Crystal; Space group; Theory; Electron mass (at 2° from c) [m_e]
C11H11N3O3; P21; r2SCAN+rVV10; 25